DFT-r2SCAN predicts that LaNiSn$_2$ in No. 63 has a volume of the unit cell of 376.8 Å³ and a number of atoms in the cell of 16.
rev-vdW-DF2 gives LuGaAl2O6 in P4/mmm a volume of the unit cell of 98.93 Å³, a number of atoms in the cell of 10 and a volume per atom of 9.893 Å³.
DFT-PBEsol gives CdSe in No. 160 a volume of the unit cell (hexagonal axes) of 506.3 Å³ and a number of atoms in the cell of 18.
r2SCAN+rVV10 predicts that Cs$_2$CuNbSe$_4$ in No. 70 has a volume of the unit cell of 2108 Å³ and a number of formula units Z of 8.
DFT-PBE predicts that BaPtTe in F-43m has a volume of the unit cell of 367.6 Å³ and a number of atoms in the cell of 12.
PBE+D3(BJ) gives zincblende AlAs in No. 216 a volume of the unit cell (Z = 4) of 182.7 Å³ and a volume per atom of 22.83 Å³.
DFT-r2SCAN predicts that ScTiP$_2$ in No. 141 has a volume of the unit cell (Z = 4) of 271.7 Å³ and a volume per atom of 16.98 Å³.
DFT-PBE predicts that NbN in No. 225 has a volume of the unit cell of 86.26 Å³ and a number of formula units Z of 4.
DFT-r2SCAN gives LaTa$_5$N$_4$ in No. 119 a volume of the unit cell (160 atoms) of 2322 Å³ and a volume per atom of 14.51 Å³.
DFT-r2SCAN gives gamma-MoC in No. 187 a volume of the unit cell (Z = 1) of 20.68 Å³.
DFT-r2SCAN predicts that In$_3$Ga$_2$AlP$_6$ in No. 6 has a volume of the unit cell of 274.4 Å³ and a number of formula units Z of 1.
DFT-HSE06 predicts that Ge2Sn5Si in Cmm2 has a volume of the unit cell (16 atoms) of 505.8 Å³.
DFT-r2SCAN gives FeRh$_5$Cu$_2$ in No. 139 a volume of the unit cell of 209.4 Å³ and a number of atoms in the cell of 16.
r2SCAN+rVV10 gives NdAgCl$_4$ in No. 88 a volume of the unit cell of 609.4 Å³, a number of atoms in the cell of 24 and a volume per atom of 25.39 Å³.
DFT-PBEsol predicts that Ba$_2$IrPtO$_6$ in No. 225 has a volume of the unit cell of 530.4 Å³ and a number of formula units Z of 4.
DFT-r2SCAN gives Co$_3$Al$_3$Si$_4$ in No. 229 a volume of the unit cell (Z = 4) of 517.6 Å³ and a volume per atom of 12.94 Å³.
r2SCAN+U predicts that Cd2VO3(PO4) in P21 has a volume of the unit cell (Z = 2) of 303.2 Å³ and a volume per atom of 13.78 Å³.
DFT (LDA) gives CaV$_2$O$_6$ in No. 12 a volume of the unit cell (Z = 2) of 235.8 Å³.
r2SCANh predicts that Ba$_5$Ta$_2$O$_{10}$ in No. 36 has a volume of the unit cell (68 atoms) of 1162 Å³.
DFT-r2SCAN gives CaMg2SbN in P4/mmm a volume of the unit cell of 93.10 Å³ and a number of atoms in the cell of 5.
DFT-HSE06 gives Cs2SrPbCl6 in Fm-3m a volume of the unit cell (Z = 4) of 1486 Å³ and a volume per atom of 37.15 Å³.
PET-OMat-S (machine-learned potential) predicts that pyrite-type RuO$_2$ has a volume of the unit cell of 116.1 Å³ and a number of atoms in the cell of 12.
r2SCAN+U gives CoMnO$_2$ in No. 33 a volume of the unit cell (Z = 4) of 201.8 Å³ and a volume per atom of 12.61 Å³.
PET-MAD-S 1.6 (machine-learned potential) predicts that Al$_6$P$_2$As$_3$Sb in No. 8 has a volume of the unit cell of 555.3 Å³ and a number of formula units Z of 2.
r2SCAN+rVV10 gives In$_4$SnSe$_8$ in No. 160 a volume of the unit cell (hexagonal axes, Z = 3) of 1047 Å³.
rSCAN predicts that TlCl in Pm-3m has a volume of the unit cell of 56.17 Å³, a number of atoms in the cell of 2 and a volume per atom of 28.09 Å³.
DFT-r2SCAN gives AlInPSb in No. 6 a volume of the unit cell (8 atoms) of 217.3 Å³.
CHGNet 0.3.0 (machine-learned potential) predicts that Fe$_2$Mo in No. 194 has a volume of the unit cell (12 atoms) of 145.5 Å³.
HSE06+D3 predicts that low-temperature GeS$_2$ in No. 43 has a volume of the unit cell of 1765 Å³ and a number of formula units Z of 24.
DFT-r2SCAN predicts that Mg$_5$Si in No. 164 has a volume of the unit cell (72 atoms) of 1619 Å³ and a volume per atom of 22.49 Å³.
HSE12s gives NiCo2Al3 in P4/mmm a volume of the unit cell (Z = 1) of 67.34 Å³.
DFT (LDA) predicts that WRu$_3$ in No. 123 has a volume of the unit cell (Z = 1) of 55.18 Å³ and a volume per atom of 13.80 Å³.